Calculated properties

Zn$_2$VTi$_3$ [Cmmm] | r2SCAN | energy above the convex hull: 8 meV/atom | cohesion energy: 3.78 eV per atom | DOS at the Fermi level: 0.53 per eV per atom | bare electronic specific heat coefficient γ: 7.50 mJ/(mol K²) | ρ: 5.79 g cm⁻³
Ga$_4$PtY [P-1] | r2SCAN | energy above the convex hull: 95 meV/atom | cohesion energy: 4.15 eV per atom | DOS at the Fermi level: 0.26 per eV per atom | bare electronic specific heat coefficient γ: 3.66 mJ/(mol K²) | ρ: 8.53 g cm⁻³ | formation energy per atom including spin-orbit coupling: -0.618 eV per atom
Al$_2$V$_5$C$_3$ [R-3m] | r2SCAN | energy above the convex hull: 3 meV/atom | cohesion energy: 5.94 eV per atom | DOS at the Fermi level: 0.50 per eV per atom | bare electronic specific heat coefficient γ: 11.8 mJ/(mol K²) | ρ: 5.08 g cm⁻³
V2WIr5 [Pbam] | r2SCAN | energy above the convex hull: 61 meV/atom | cohesion energy: 7.06 eV per atom | DOS at the Fermi level: 0.58 per eV per atom | bare electronic specific heat coefficient γ: 11.04 mJ/(mol K²) | ρ: 18.38 g cm⁻³ | formation energy per atom including spin-orbit coupling: -0.442 eV per atom
Co$_3$Ge [I4/mmm] | PBEsol+DMFT | γ: 44.88 mJ/(mol K²)
Zn$_5$Co$_6$Ta [Cmmm] | r2SCAN | energy above the convex hull: 101 meV/atom | cohesion energy: 3.65 eV per atom | DOS at the Fermi level: 0.46 per eV per atom | bare electronic specific heat coefficient γ: 13.1 mJ/(mol K²) | ρ: 9.78 g cm⁻³ | formation energy per atom including spin-orbit coupling: -0.011 eV per atom
CdZnRh$_4$Sc$_2$ [P4/mmm] | PBEsol+DMFT | γ: 9.928 mJ/(mol K²)
Al$_2$ZnSc$_2$ [C2/m] | r2SCAN | energy above the convex hull: 52 meV/atom | cohesion energy: 3.77 eV per atom | DOS at the Fermi level: 0.60 per eV per atom | bare electronic specific heat coefficient γ: 7.10 mJ/(mol K²) | ρ: 3.64 g cm⁻³
NbNi2Si2 [I4/mmm] | PBEsol+DMFT | γ: 5.785 mJ/(mol K²)
W$_8$Cu$_7$PbO$_{32}$ [C2], element: Pb | a learned potential, harmonic, at constant volume, without any electrons' part, on a structure that the potential relaxed and DFT didn't | harmonic vibrational heat capacity at T = 298 K using a machine-learning force field (MLFF): 888 J/(mol K)
GaMnVC [P-6m2] | PBEsol+DMFT | γ: 23.164 mJ/(mol K²)
non-crystalline Hf$_{0.3}$Nb$_{0.27}$Ti$_{0.23}$La$_{0.2}$O$_{2.035}$ | r2SCAN+rVV10 (remark: a learned potential made the glass) | vibrational entropy S$_{vib}$ at 300 K: 2.43 k_B per atom | zero-point vibrational energy (ZPVE): 68.2 meV/atom
Ba2CoRhGa6 [R-3m] | r2SCAN | energy above the convex hull: 33 meV/atom | cohesion energy: 3.63 eV per atom | DOS at the Fermi level: 0.46 per eV per atom | bare electronic specific heat coefficient γ: 10.8 mJ/(mol K²) | ρ: 6.72 g cm⁻³
ordered Sc$_{0.8}$Al$_{0.2}$N [I4/m] | PET-MAD, harmonic, at constant volume, on a structure that the potential relaxed and DFT didn't | harmonic vibrational heat capacity at T = 298 K using a machine-learning force field (MLFF): 37.0 J/(mol K)
BaCuCrTe3 [P21/m] | r2SCAN+rVV10 | constant-volume heat capacity (Cv, 50 K): 69.6 J/(mol K) | constant-volume heat capacity (Cv, 100 K): 116.4 J/(mol K) | constant-volume heat capacity (Cv, 200 K): 139.8 J/(mol K) | constant-volume heat capacity (Cv, 298 K): 145.2 J/(mol K) | constant-volume heat capacity (Cv, 600 K): 148.2 J/(mol K) | constant-volume heat capacity (Cv, 1000 K): 149.4 J/(mol K)
Be4FePb [F-43m] | PBEsol+DMFT | γ: 2.376 mJ/(mol K²)
Pd$_{12}$NbSc$_3$ [P4/mmm] | r2SCAN | energy above the convex hull: 0.0 meV/atom | cohesion energy: 5.01 eV per atom | DOS at the Fermi level: 0.26 per eV per atom | bare electronic specific heat coefficient γ: 9.9 mJ/(mol K²) | ρ: 10.03 g cm⁻³
PtSr$_4$N [C2/c] | r2SCAN | energy above the convex hull: 108 meV/atom | cohesion energy: 3.53 eV per atom | DOS at the Fermi level: 0.48 per eV per atom | bare electronic specific heat coefficient γ: 6.78 mJ/(mol K²) | ρ: 5.13 g cm⁻³ | formation energy per atom including spin-orbit coupling: -0.570 eV per atom
Y2CuGe3 [Fmmm] | a learned potential, harmonic, at constant volume, without any electrons' part, on a structure that the potential relaxed and DFT didn't | harmonic vibrational heat capacity at T = 298 K using a machine-learning force field (MLFF): 141.6 J/(mol K)
HfPd$_2$Sb [P4/mmm] | r2SCAN | energy above the convex hull: 155 meV/atom | cohesion energy: 4.90 eV per atom | DOS at the Fermi level: 0.30 per eV per atom | bare electronic specific heat coefficient γ: 2.80 mJ/(mol K²) | ρ: 11.43 g cm⁻³ | formation energy per atom including spin-orbit coupling: -0.619 eV per atom
A-site-ordered perovskite Sn$_4$Cu$_3$SrO$_{12}$ | harmonic phonons (r2SCAN+U, with PBEsol+U's Born charges) | ratio of upper to lower edge of the lowest phonon band gap (r2SCAN+U, 1 if no gap): 1.07 | zero-point energy (r2SCAN+U): 65.2 meV/atom | r2SCAN+U vibrational entropy S$_{vib}$ at 298 K: 384 J/(mol K) | vibrational heat capacity C$_v$ at 298 K from r2SCAN+U harmonic phonons: 386 J/(mol K)
Pt$_3$Sn phase | r2SCAN | relative formation volume ΔV$_f$/V$_{elements}$: -11.2 % | formation energy (E$_{form}$): -164.0 kJ/mol | E$_{hull}$ (compound itself excluded from the hull): -34.8 kJ/mol
Ga$_3$Ge [P4/mmm] | r2SCAN | energy above the convex hull: 251 meV/atom | cohesion energy: 2.85 eV per atom | DOS at the Fermi level: 0.39 per eV per atom | bare electronic specific heat coefficient γ: 3.64 mJ/(mol K²) | ρ: 6.39 g cm⁻³
Sn$_2$TiSc$_3$N$_2$ [P3m1] | PBEsol+DMFT | γ: 8.096 mJ/(mol K²)
Au$_3$CuTi$_2$ [P4mm] | PBEsol+DMFT | γ: 15.396 mJ/(mol K²)
CaMg2PAs [P3m1] | r2SCAN | lowest optical-branch frequency at the BZ center (negative for an imaginary mode): 138.2 cm⁻¹ | orientation-averaged linear thermal expansion coefficient α$_L$(300 K): 12.31 ×10⁻⁶ K⁻¹ | linear thermal expansivity normal to the c-axis at 300 K: 10.53 ×10⁻⁶ K⁻¹ | c-axis coefficient of thermal expansion (CTE) at 300 K: 15.88 ×10⁻⁶ K⁻¹ | mode-averaged Grüneisen parameter at T = 300 K: 1.278 | heat capacity at constant pressure (300 K): 115.05 J/(mol K)
damiaoite (In$_2$Pt) | r2SCAN | orientation-averaged linear thermal expansion coefficient α$_L$(300 K): 11.26 ×10⁻⁶ K⁻¹ | mode-averaged Grüneisen parameter at T = 300 K: 1.984 | heat capacity at constant pressure (300 K): 75.24 J/(mol K) | entropy (298.15 K): 128.76 J/(mol K)
Ga$_3$Co$_7$ [C2/m] | PBEsol+DMFT | γ: 171.1 mJ/(mol K²)
Pt$_3$TiCa$_2$Ge$_4$ [P-4m2] | r2SCAN | energy above the convex hull: 81 meV/atom | cohesion energy: 4.96 eV per atom | DOS at the Fermi level: 0.41 per eV per atom | bare electronic specific heat coefficient γ: 9.7 mJ/(mol K²) | ρ: 8.80 g cm⁻³ | formation energy per atom including spin-orbit coupling: -0.810 eV per atom
Ti2VS6 [P-1] | r2SCAN+rVV10 | energy above the convex hull: 26 meV/atom | cohesion energy: 5.03 eV per atom | DOS at the Fermi level: 0.12 per eV per atom | bare electronic specific heat coefficient γ: 2.43 mJ/(mol K²) | ρ: 3.33 g cm⁻³
Cr$_2$CaB$_6$ [Immm] | PBEsol+DMFT | γ: 10.764 mJ/(mol K²)
non-crystalline Al$_{0.5}$Hf$_{0.5}$O$_x$N$_y$ (N/(N+O) = 0.18) | r2SCAN+rVV10 (remark: a learned potential made the glass) | vibrational entropy S$_{vib}$ at 300 K: 2.06 k_B per atom | zero-point vibrational energy (ZPVE): 78.6 meV/atom